First-principles data

According to r2SCAN meta-GGA, PdClF₂ (P1, #1) has a formation energy from the elements of -1.14 eV per atom.
According to PET-MAD-S 1.6 (machine-learned potential), HgSiCl₆ (R3̄, #148) has a formation energy from the elements of -0.94 eV per atom.
At the MS-B86bl level, MgHgO2 (Pmmn) (remark: doubtful: it includes the strain energy of another functional's geometry) shows a formation energy from the elements of -1.25 eV per atom.
According to PET-OMat-S (machine-learned potential), ordered Mg₀.₆Hg₀.₄S₀.₈Se₀.₂ (I4̄m2, #119) has a formation energy from the elements of -0.90 eV per atom.
According to PET-OMAD-S (machine-learned potential), Ir₂PtAl₄ (R3̄m, #166) has a formation energy from the elements of -0.87 eV per atom.
According to r2SCAN meta-GGA, Ba4SrHf5O15 (R-3m) has a formation energy from the elements of -3.64 eV per atom.
At the r²SCAN+rVV10 level, a randomly substituted solid solution of Cd₀.₇₅Sn₀.₂₅S (P6₃mc, #186) (remark: The cell didn't keep the structure that is given, since its atoms moved up to 2.0 Å from their sites and it was strained by 5%, so its values are those of a distorted form) shows a formation energy from the elements of -0.64 eV per atom.
According to HSE06 hybrid DFT, Na₂InBO₄ (I4̄, #82) has a formation energy from the elements of -1.91 eV per atom.
At the rev-vdW-DF2 level, TaNTe (R3̄m, #166) shows a formation energy from the elements of -0.82 eV per atom.
According to DFT (PBEsol), VPd₂ (Immm, #71) has a formation energy from the elements of -0.31 eV per atom.
According to optB88-vdW, CaLa₂ZrO₆ (R3̄, #148) has a formation energy from the elements of -3.70 eV per atom.
At the r²SCAN+rVV10 level, Tl4N2Br5 (C2/m) shows a formation energy from the elements of -0.67 eV per atom.